Computed values

Crystal & Symmetry & Functional & Result \\
\hline
CsPbHgBr5 & C2/c & r²SCAN+rVV10 & field gradient Vzz (Cs) 5.76 ×10²¹ V/m²; field gradient's asymmetry (Cs) 0.00; quadrupole coupling size (Cs) 0.477 MHz; highest NQR line (Cs) 0.102 MHz; field gradient Vzz (Pb) -20.2 ×10²¹ V/m²; field gradient's asymmetry (Pb) 0.13 \\
BaPtAg$_2$ & R3m & r2SCAN & field gradient Vzz (Ba) -11.3 ×10²¹ V/m²; field gradient's asymmetry (Ba) 0.00; quadrupole coupling size (Ba) 64.5 MHz; highest NQR line (Ba) 32.3 MHz \\
Rb$_3$Y$_2$PuSe$_6$ & C2/m & r²SCAN+rVV10 & field gradient Vzz (Y) 1.41 ×10²¹ V/m²; field gradient's asymmetry (Y) 0.02 \\
Mg3NiIn3Ge2 & P-62m & r2SCAN & field gradient Vzz (Ge) -3.99 ×10²¹ V/m²; field gradient's asymmetry (Ge) 0.00; quadrupole coupling size (Ge) 18.9 MHz; highest NQR line (Ge) 3.15 MHz \\
TaV$_2$Pd$_8$ & C2/m & r2SCAN & field gradient Vzz (Ta) 4.79 ×10²¹ V/m²; field gradient's asymmetry (Ta) 0.99; quadrupole coupling size (Ta) 367 MHz; highest NQR line (Ta) 70.4 MHz; field gradient Vzz (V) -0.78 ×10²¹ V/m²; field gradient's asymmetry (V) 0.88 \\
NiRhO4 & P2/m & r²SCAN+U & field gradient Vzz (Ni) -0.76 ×10²¹ V/m²; field gradient's asymmetry (Ni) 0.10; quadrupole coupling size (Ni) 2.96 MHz; highest NQR line (Ni) 1.48 MHz; field gradient Vzz (Rh) -5.64 ×10²¹ V/m²; field gradient's asymmetry (Rh) 0.55 \\
SrMgNi$_8$Sn$_4$ & I422 & r2SCAN & field gradient Vzz (Sn) 12.9 ×10²¹ V/m²; field gradient's asymmetry (Sn) 0.57 \\
Ca$_3$PbCl$_8$ & R$\bar{3}$m & r²SCAN+rVV10 & field gradient Vzz (Ca) 1.73 ×10²¹ V/m²; field gradient's asymmetry (Ca) 0.16; quadrupole coupling size (Ca) 1.71 MHz; highest NQR line (Ca) 0.365 MHz; field gradient Vzz (Pb) 12.6 ×10²¹ V/m²; field gradient's asymmetry (Pb) 0.00 \\
CuN4O10 & P21/m & r²SCAN+U+rVV10 & field gradient Vzz (Cu) -14.9 ×10²¹ V/m²; field gradient's asymmetry (Cu) 0.05; quadrupole coupling size (Cu) 79.3 MHz; highest NQR line (Cu) 39.6 MHz \\
BaZn$_2$F$_7$ & P2$_1$/c & r2SCAN & field gradient Vzz (Ba) 5.88 ×10²¹ V/m²; field gradient's asymmetry (Ba) 0.40; quadrupole coupling size (Ba) 33.6 MHz; highest NQR line (Ba) 17.2 MHz \\
Li$_2$LaAlH$_8$ & P$\bar{1}$ & r2SCAN & field gradient Vzz (Li) -0.146 ×10²¹ V/m²; field gradient's asymmetry (Li) 0.75; quadrupole coupling size (Li) 0.141 MHz; highest NQR line (Li) 0.077 MHz; field gradient Vzz (La) -8.89 ×10²¹ V/m²; field gradient's asymmetry (La) 0.96 \\
In2SiS3 & P-1 & r²SCAN+rVV10 & field gradient Vzz (Si) -2.25 ×10²¹ V/m²; field gradient's asymmetry (Si) 0.96 \\
Ba4Y2Cu7O15 & Cmmm & r2SCAN & field gradient Vzz (Y) -1.90 ×10²¹ V/m²; field gradient's asymmetry (Y) 0.62 \\
TiNbAuAl & Pmmm & r2SCAN & field gradient Vzz (Ti) 3.17 ×10²¹ V/m²; field gradient's asymmetry (Ti) 0.02; quadrupole coupling size (Ti) 19.0 MHz; highest NQR line (Ti) 4.06 MHz; field gradient Vzz (Nb) 3.63 ×10²¹ V/m²; field gradient's asymmetry (Nb) 0.78 \\
AcPaNi$_2$Si$_2$ & P$\bar{3}$m1 & r2SCAN & field gradient Vzz (Ac) -35.7 ×10²¹ V/m²; field gradient's asymmetry (Ac) 0.00; field gradient Vzz (Ni) 6.77 ×10²¹ V/m²; field gradient's asymmetry (Ni) 0.00; quadrupole coupling size (Ni) 26.5 MHz; highest NQR line (Ni) 13.3 MHz \\
FeNi$_5$Pt$_2$ & Pbam & r2SCAN & field gradient Vzz (Fe) 2.28 ×10²¹ V/m²; field gradient's asymmetry (Fe) 0.48 \\
ZnNi$_2$IrO$_6$ & R3 & r²SCAN+U & field gradient Vzz (Zn) 4.65 ×10²¹ V/m²; field gradient's asymmetry (Zn) 0.00; quadrupole coupling size (Zn) 13.7 MHz; highest NQR line (Zn) 4.11 MHz \\
CdInSbSe & R3m & r²SCAN+rVV10 & field gradient Vzz (Sb) -3.38 ×10²¹ V/m²; field gradient's asymmetry (Sb) 0.00; quadrupole coupling size (Sb) 44.3 MHz; highest NQR line (Sb) 13.3 MHz; field gradient Vzz (Se) 2.98 ×10²¹ V/m²; field gradient's asymmetry (Se) 0.00 \\
Sc$_2$TiRh$_5$Si$_2$ & P4/mbm & r2SCAN & field gradient Vzz (Sc) -1.56 ×10²¹ V/m²; field gradient's asymmetry (Sc) 0.68; quadrupole coupling size (Sc) 8.27 MHz; highest NQR line (Sc) 1.69 MHz; field gradient Vzz (Ti) -1.93 ×10²¹ V/m²; field gradient's asymmetry (Ti) 0.00 \\
WO(PO$_4$) & C2/c & r²SCAN+U & field gradient Vzz (W) 7.39 ×10²¹ V/m²; field gradient's asymmetry (W) 0.81; field gradient Vzz (P) 1.59 ×10²¹ V/m²; field gradient's asymmetry (P) 0.99 \\
YAgInSn & Pmmm & r2SCAN & field gradient Vzz (Y) -1.47 ×10²¹ V/m²; field gradient's asymmetry (Y) 0.46; field gradient Vzz (Ag) 1.59 ×10²¹ V/m²; field gradient's asymmetry (Ag) 0.69; field gradient Vzz (In) 10.7 ×10²¹ V/m²; field gradient's asymmetry (In) 0.64 \\
Ra3Hf2Se7 & I4/mmm & r²SCAN+rVV10 & field gradient Vzz (Hf) -2.96 ×10²¹ V/m²; field gradient's asymmetry (Hf) 0.00; quadrupole coupling size (Hf) 241 MHz; highest NQR line (Hf) 51.7 MHz \\
PuZrAs$_2$ & R$\bar{3}$m & r2SCAN & field gradient Vzz (Zr) -2.23 ×10²¹ V/m²; field gradient's asymmetry (Zr) 0.00; quadrupole coupling size (Zr) 9.50 MHz; highest NQR line (Zr) 2.85 MHz; field gradient Vzz (As) -0.56 ×10²¹ V/m²; field gradient's asymmetry (As) 0.00 \\
La$_8$MgHf$_4$O$_{20}$ & Pm & r2SCAN & field gradient Vzz (Mg) -1.83 ×10²¹ V/m²; field gradient's asymmetry (Mg) 0.75; quadrupole coupling size (Mg) 8.80 MHz; highest NQR line (Mg) 2.42 MHz \\